DFT results

Formula, Space group, System, Method, Remark, Result
BiBO3 (bismuth orthoborate), R3m, -, r2SCAN meta-GGA, -, 6s-projected electron count per Bi site in the occupied bands 1.8; mean energy of the filled bismuth 6s states measured from the valence band edge -8.20 eV; 6p-projected electron count per Bi site in the occupied bands 1.3; mean energy of the filled bismuth 6p states measured from the valence band edge -4.09 eV; 2p-projected electron count per B site in the occupied bands 1.0; mean energy of the filled boron 2p states measured from the valence band edge -4.66 eV
Al4Sb3As, P-43m, As vacancy, r2SCAN+rVV10 with HSE06 band edges, further charges may be stable, (+/3+) defect level above the top of the valence band 0.01 eV; (+/3+) defect level below the bottom of the conduction band 1.41 eV; (-/+) defect level above the top of the valence band 0.69 eV; (-/+) defect level below the bottom of the conduction band 0.73 eV
ZrSnS2Se2, Cm, "neutral S self-interstitial, 24-atom supercell, elemental reference states", DFT-LDA, -, formation energy -0.2 eV
Ti4Ru3Al, Pmmm, -, r2SCAN meta-GGA, -, wavelength of the dip in reflectivity 500 nm; reflectance at the dip 55 %
hexagonal Mg (0001)/monoclinic ZrO2 (110) interface, -, -, r2SCAN+rVV10, this method failed a lab check: work of separation, ideal work of separation (W_sep) 1.12 J/m2
BaLaInS4, P21/m, -, r2SCAN+rVV10, -, "electron DOS mass mde 0.59 mₑ; effective DOS Nc (T = 300 K) 1.1e+19 cm⁻³; ΔE to next CB 0.98 eV; mh* 0.79 mₑ; m*_DOS,h 1.6 mₑ; effective density of states in the valence band at 300 K 5.1e+19 cm⁻³"
BiAlSbO6, P-31c, -, r2SCAN meta-GGA, "has imaginary modes; may be too low, without LO-TO splitting", phonon cutoff frequency 700 cm-1
Ag3CrO4, C2, -, r2SCAN meta-GGA, the magnetic order is undecided, largest site-resolved magnetic moment 0.76 μ_B; magnetization 0.10 T
Mn3SeI7, P3m1, -, r2SCAN+U+rVV10, -, 3d-projected electron count per Mn site in the occupied bands 5.2; mean energy of the filled manganese 3d states measured from the Fermi level -4.26 eV; 4p-projected electron count per Se site in the occupied bands 4.6; mean energy of the filled selenium 4p states measured from the Fermi level -2.58 eV; 5p-projected electron count per I site in the occupied bands 5.3; mean energy of the filled iodine 5p states measured from the Fermi level -2.12 eV
Ca2SiSe4, Pnma, "Si self-interstitial, in the growth environment that most promotes this defect", r2SCAN+rVV10 with HSE06 band edges, -, "E_f(q = +4, EF = E_VBM) -0.65 eV; E_f(q = +3, EF = E_VBM) -0.14 eV; E_f(q = +2, EF = E_VBM) -0.19 eV; E_f(q = +1, EF = E_VBM) 1.40 eV; E_f(q = 0, EF = E_VBM) 2.56 eV; E_f(q = -1, EF = E_VBM) 4.90 eV"
La3Pd4Al2, C2/m, -, r2SCAN meta-GGA, -, plasma frequency 3.16 eV; rms electron group velocity at EF 3.74 ×10⁵ m/s; ρ0λ product 20.1 ×10⁻¹⁶ Ω m²; plasma frequency along the direction where it is lowest 2.53 eV; maximum plasma energy ħω_p 3.86 eV; electrical resistivity times electron mean free path (ρ·λ) for transport along the best axis 15.4 ×10⁻¹⁶ Ω m²
Rb3Sc2CrS6, C2/m, -, r2SCAN meta-GGA, -, on-site magnetic moment m_Cr 2.85 μ_B
In6Se3S2, R-3m, -, r2SCAN+rVV10, -, formation energy -0.5 eV/atom
Li3Mg2WO6, C2/m, -, r2SCAN+U, -, ΔE_hull 48 meV per atom; theoretical density 5.18 g/cm³
SiC (110) [F-43m] on hexagonal BeO (11-20), -, -, r2SCAN+rVV10 with HSE06 band edges, -, VBO (SiC relative to BeO) 3.23 eV; CBO (SiC relative to BeO) -4.14 eV
AlSn3Cu2, Fmm2, uniaxial strain ∥ [010]: -3.6%, r2SCAN meta-GGA, without LO-TO splitting, highest optical phonon frequency at Γ 201 cm-1
TaNbW2C2, P3m1, -, DFT (PBEsol), -, softest optical mode frequency at q = 0 (negative if unstable) 76.26 cm-1; phonon-limited in-plane resistivity ρab at 300 K 11.86 μΩ·cm; phonon-limited resistivity along the c axis at 300 K 9.330 μΩ·cm; λep 0.326; mean free path of electrons at 300 K 10.42 nm
LiTlCo2F8, Cmmm, -, r2SCAN+U, -, electron effective mass m* 0.76 mₑ
hexagonal MgB2 (0001)/rhombohedral InSe (0001) interface, -, -, r2SCAN+rVV10, -, shortest interfacial contact distance 2.44 Å; interfacial dipole energy -1.01 eV
ScSbTe3, Pnma, Sc vacancy, r2SCAN+rVV10 with HSE06 band edges, -, (-/+) defect level above the top of the valence band 0.29 eV; (-/+) defect level below the bottom of the conduction band 0.86 eV; (3-/-) defect level above the top of the valence band 0.54 eV; (3-/-) defect level below the bottom of the conduction band 0.61 eV
BeAl2C2, P-3m1, -, r2SCAN meta-GGA, -, net magnetic moment μ 0.0 Bohr magnetons per atom
CaNi4Zn, P-6m2, -, r2SCAN meta-GGA, -, energy width ΔE of the hyperbolic window 0.00 eV; average interband ε₂ between 800 and 2500 nm 46
Sr6Ga5N, R-3c, "neutral vacancy on the Ga sublattice (3-fold site), 24-atom simulation cell", DFT (PBEsol), -, N(E) within ~0.4 eV of EF 0.465 states/eV per atom
HfZrTiNi2Pd2As4, Pm, -, HSE06 with spin–orbit coupling, -, "thermopower S (undoped, T = 300 K) 0 uV/K; thermopower S (undoped, T = 600 K) -4 uV/K; thermopower S (undoped, T = 900 K) -7 uV/K"
Co3Be4B2, P-62m, spin-orbit: if heavy, linear response in r2SCAN, -, λ 0.29
AgIn2Sn, P-3m1, -, r2SCAN meta-GGA, -, first-neighbor distance r(Ag–Sn) 2.85 Å; first-neighbor distance r(Ag–In) 2.92 Å
Cu10Te4S13, Cm, "Te vacancy, site 2a at 0.7 0 0.47, in the growth that favours it most", r2SCAN with HSE06 band edges, further charges may be stable, "E_f(q = +2, EF = E_VBM) 1.02 eV; E_f(q = +1, EF = E_VBM) 0.54 eV; E_f(q = 0, EF = E_VBM) 1.09 eV; E_f(q = -1, EF = E_VBM) 2.60 eV; E_f(q = -2, EF = E_VBM) 3.92 eV; E_f(q = -3, EF = E_VBM) 5.76 eV"
Sr2ZrGeS5, Cmc21, -, r2SCAN meta-GGA, -, Ge NQCC (absolute value) 24.6 MHz; maximum germanium nuclear quadrupole resonance (NQR) frequency 3.79 MHz
Cu2SiS3, Imm2, -, r2SCAN meta-GGA, -, high-frequency dielectric constant 8.37; ionic permittivity 2.25; real part of the refractive index 2.89; birefringence Δn 0.032; reflectance in the transparent region below the gap 0.236; optical polarizability 17.8 Å³ per formula unit
SrAu4Si, Cmcm, -, r2SCAN meta-GGA, -, N(EF) with SOC 0.30 per eV per atom
Ti4SnGeAs2Te4, I-42m, -, HSE06+D3(BJ), -, volume 19 Å³ per atom
TlCuPuSe2S, P21/m, -, r2SCAN+rVV10, -, volume 26 Å³ per atom